Li2PtH2 (I4/mmm) / vdW-DF-cx / mass per unit volume: 7.12 g cm⁻³ / energy above the convex hull of competing phases: -15 meV atom⁻¹ / D(E$_{F}$): 0.09 per eV per atom
Rb2Te (I41/amd) / r2SCAN+rVV10 / mass per unit volume: 2.30 g cm⁻³ / crystal binding energy relative to isolated atoms: 2.41 eV/atom; vs expt.: Rb2Te (phase not stated): density = 3.62 g/cm³ (pycnometric)
CuSCN (P63mc) / r2SCAN+rVV10 / mass per unit volume: 3.04 g cm⁻³ / crystal binding energy relative to isolated atoms: 4.78 eV/atom; vs expt.: CuSCN (phase not stated): density = 2843 kg/m³ (298 K)
Sm-Pd-Al compound SmPd2Al3 (P6/mmm, No. 191) / DFT (PBE) / mass per unit volume: 6.79 g cm⁻³ / energy above the convex hull of competing phases: -43 meV atom⁻¹ / D(E$_{F}$): 0.44 per eV per atom
brucite-type zinc dihydroxide / r2SCAN+rVV10 / mass per unit volume: 4.18 g cm⁻³ / energy above the convex hull of competing phases: 17 meV atom⁻¹ / crystal binding energy relative to isolated atoms: 3.70 eV/atom; vs expt.: density = 4 g/cm³ (CdI2 type (C6), high-pressure form, powder, synthesised above 120 kbar at 400 C)
V$_{2}$WCl$_{7}$ (No. 12) / r2SCAN+U+rVV10 / mass per unit volume: 3.94 g cm⁻³
tetragonal Mn2NiGa (I-4m2) / r2SCAN+rVV10 / mass per unit volume: 7.88 g cm⁻³ / crystal binding energy relative to isolated atoms: 4.00 eV/atom / D(E$_{F}$): 0.47 per eV per atom
MoRe$_{5}$B$_{2}$ (No. 8), spin polarisation off / r2SCAN meta-GGA / mass per unit volume: 17.53 g cm⁻³ / crystal binding energy relative to isolated atoms: 7.20 eV/atom / D(E$_{F}$): 0.529 per eV per atom
Rb$_{4}$Pb$_{2}$Ti$_{3}$O$_{7}$ (No. 2) / r2SCAN meta-GGA / mass per unit volume: 4.44 g cm⁻³ / energy above the convex hull of competing phases: 40 meV atom⁻¹ / crystal binding energy relative to isolated atoms: 4.98 eV/atom
HgZn$_{4}$Cl$_{6}$ (No. 115) / r2SCAN meta-GGA / mass per unit volume: 3.96 g cm⁻³ / energy above the convex hull of competing phases: 84 meV atom⁻¹ / crystal binding energy relative to isolated atoms: 2.33 eV/atom / D(E$_{F}$): 0.08 per eV per atom
Li$_{3}$Pd$_{2}$H (No. 164) / r2SCAN meta-GGA / mass per unit volume: 5.49 g cm⁻³ / energy above the convex hull of competing phases: 14 meV atom⁻¹ / crystal binding energy relative to isolated atoms: 2.96 eV/atom / D(E$_{F}$): 0.18 per eV per atom
Zn$_{2}$Al$_{2}$S$_{5}$ (No. 156) / r2SCAN+rVV10 / mass per unit volume: 3.34 g cm⁻³ / crystal binding energy relative to isolated atoms: 3.95 eV/atom
anti-K2NiF4-type Sr$_{4}$Sb$_{2}$O / r2SCAN+rVV10 / mass per unit volume: 4.79 g cm⁻³ / energy above the convex hull of competing phases: -78 meV atom⁻¹ / crystal binding energy relative to isolated atoms: 4.16 eV/atom
ZrTaAlB$_{6}$ (No. 187) / r2SCAN meta-GGA / mass per unit volume: 7.26 g cm⁻³ / crystal binding energy relative to isolated atoms: 6.61 eV/atom / D(E$_{F}$): 0.142 per eV per atom
NaMn4O8 (P2) / r2SCAN+U / mass per unit volume: 4.51 g cm⁻³ / energy above the convex hull of competing phases: 19 meV atom⁻¹
Cu$_{2}$BeZn (No. 123) / r2SCAN meta-GGA / mass per unit volume: 7.61 g cm⁻³ / energy above the convex hull of competing phases: 8 meV atom⁻¹ / crystal binding energy relative to isolated atoms: 3.37 eV/atom / D(E$_{F}$): 0.23 per eV per atom